{"formula": "niobium iron boride (NbFe2B4)", "sg": "Immm", "xc": "DFT (r2SCAN)", "convex hull distance ΔE_hull [meV atom⁻¹]": 33, "cohesive energy [eV atom⁻¹]": 6.24, "electronic DOS g(E_F) [per eV per atom]": 0.32, "bare Sommerfeld coefficient [mJ/(mol K²)]": 5.32, "calculated density [g/cm³]": 6.77}
{"formula": "Ti3Ni2Pt", "sg": "P2/m", "xc": "DFT (r2SCAN)", "convex hull distance ΔE_hull [meV atom⁻¹]": 60, "cohesive energy [eV atom⁻¹]": 5.41, "electronic DOS g(E_F) [per eV per atom]": 0.81, "bare Sommerfeld coefficient [mJ/(mol K²)]": 11.46, "calculated density [g/cm³]": 8.97, "spin-orbit-corrected formation energy per atom [eV atom⁻¹]": -0.571}
{"formula": "TaWMo4 intermetallic", "sg": "Cmmm", "xc": "DFT (r2SCAN)", "convex hull distance ΔE_hull [meV atom⁻¹]": 0.0, "cohesive energy [eV atom⁻¹]": 6.51, "electronic DOS g(E_F) [per eV per atom]": 0.44, "bare Sommerfeld coefficient [mJ/(mol K²)]": 6.24, "calculated density [g/cm³]": 12.95, "spin-orbit-corrected formation energy per atom [eV atom⁻¹]": -0.098}
{"formula": "sodium silver platinum bromide (NaAg2PtBr8)", "sg": "P2/m", "xc": "r2SCAN+rVV10", "convex hull distance ΔE_hull [meV atom⁻¹]": 21, "cohesive energy [eV atom⁻¹]": 2.71, "electronic DOS g(E_F) [per eV per atom]": 0.37, "bare Sommerfeld coefficient [mJ/(mol K²)]": 10.4, "calculated density [g/cm³]": 5.53, "spin-orbit-corrected formation energy per atom [eV atom⁻¹]": -0.586}
{"formula": "CaLa3Ni8 intermetallic", "sg": "R3m", "xc": "DFT (r2SCAN)", "convex hull distance ΔE_hull [meV atom⁻¹]": 17, "cohesive energy [eV atom⁻¹]": 4.49, "electronic DOS g(E_F) [per eV per atom]": 0.59, "bare Sommerfeld coefficient [mJ/(mol K²)]": 16.8, "calculated density [g/cm³]": 8.05}
{"formula": "barium nickel neptunium oxide (Ba3Ni2NpO9)", "sg": "P-3m1", "xc": "r2SCAN+U", "convex hull distance ΔE_hull [meV atom⁻¹]": 74, "electronic DOS g(E_F) [per eV per atom]": 0.27, "bare Sommerfeld coefficient [mJ/(mol K²)]": 9.6, "calculated density [g/cm³]": 7.45, "spin-orbit-corrected formation energy per atom [eV atom⁻¹]": -2.543}
{"formula": "Y11Ni4In9 intermetallic", "sg": "Cmmm", "xc": "DFT (r2SCAN)", "convex hull distance ΔE_hull [meV atom⁻¹]": 0.0, "cohesive energy [eV atom⁻¹]": 4.18, "electronic DOS g(E_F) [per eV per atom]": 0.52, "bare Sommerfeld coefficient [mJ/(mol K²)]": 29.3, "calculated density [g/cm³]": 6.57}
{"formula": "nickel zinc phosphide (Ni7ZnP2)", "sg": "I4/mmm", "xc": "DFT (r2SCAN)", "convex hull distance ΔE_hull [meV atom⁻¹]": 21, "cohesive energy [eV atom⁻¹]": 4.47, "electronic DOS g(E_F) [per eV per atom]": 0.50, "bare Sommerfeld coefficient [mJ/(mol K²)]": 11.8, "calculated density [g/cm³]": 7.85}
{"formula": "LaInSb2", "sg": "P4/mmm", "xc": "r2SCAN+rVV10", "convex hull distance ΔE_hull [meV atom⁻¹]": 139, "cohesive energy [eV atom⁻¹]": 3.84, "electronic DOS g(E_F) [per eV per atom]": 0.51, "bare Sommerfeld coefficient [mJ/(mol K²)]": 4.80, "calculated density [g/cm³]": 7.48, "spin-orbit-corrected formation energy per atom [eV atom⁻¹]": -0.725}
{"formula": "VRh2Pt", "sg": "P4/mmm", "xc": "DFT (r2SCAN)", "convex hull distance ΔE_hull [meV atom⁻¹]": 0.0, "cohesive energy [eV atom⁻¹]": 5.78, "electronic DOS g(E_F) [per eV per atom]": 0.82, "bare Sommerfeld coefficient [mJ/(mol K²)]": 7.72, "calculated density [g/cm³]": 13.54, "spin-orbit-corrected formation energy per atom [eV atom⁻¹]": -0.471}
{"formula": "SrAg2In4 intermetallic", "sg": "Pnma", "xc": "DFT (r2SCAN)", "convex hull distance ΔE_hull [meV atom⁻¹]": 15, "cohesive energy [eV atom⁻¹]": 2.75, "electronic DOS g(E_F) [per eV per atom]": 0.31, "bare Sommerfeld coefficient [mJ/(mol K²)]": 5.11, "calculated density [g/cm³]": 7.42}
{"formula": "zirconium nickel germanide (ZrNi2Ge3)", "sg": "I4/mmm", "xc": "DFT (r2SCAN)", "convex hull distance ΔE_hull [meV atom⁻¹]": 36, "cohesive energy [eV atom⁻¹]": 4.93, "electronic DOS g(E_F) [per eV per atom]": 0.31, "bare Sommerfeld coefficient [mJ/(mol K²)]": 4.44, "calculated density [g/cm³]": 7.72}